Computed values

- B2 PbSe, P = 4 GPa: DFT (LDA) mean Fermi velocity ⟨v_F⟩ 6.340 10⁵ m/s
- RhPt3 [#221]: DFT-HSE06 (remark: doubtful) mean Fermi velocity ⟨v_F⟩ 3.881 10⁵ m/s
- CaIn2Sb [#123], P = 4.5 GPa: DFT-r2SCAN (remark: doubtful) mean Fermi velocity ⟨v_F⟩ 8.219 10⁵ m/s
- TiTaWAl [F-43m]: SCAN+rVV10 (remark: doubtful) mean Fermi velocity ⟨v_F⟩ 1.905 10⁵ m/s
- L12 Pt3Ag [Pm-3m], -1% uniaxial strain along [110]: DFT-r2SCAN mean Fermi velocity ⟨v_F⟩ 4.342 10⁵ m/s, E_strain 0.920 meV/atom, uniaxial stress σ (positive in tension) -1.921 GPa
- SrPb2Bi [#123]: DFT-HSE06 (remark: doubtful) mean Fermi velocity ⟨v_F⟩ 6.728 10⁵ m/s
- Zr2AuCu [#123]: DFT-HSE06 mean Fermi velocity ⟨v_F⟩ 3.005 10⁵ m/s
- LiCu3 [#25], lattice parameters set to PdCu3 values: rMS-RPBEl (remark: doubtful) mean Fermi velocity ⟨v_F⟩ 8.458 10⁵ m/s
- SrPdGa [#187]: DFT-r2SCAN (remark: doubtful) mean Fermi velocity ⟨v_F⟩ 5.478 10⁵ m/s
- Sc2NiAl [#123], lattice parameters set to Sc2NiIn values: AM05 (remark: doubtful) mean Fermi velocity ⟨v_F⟩ 4.043 10⁵ m/s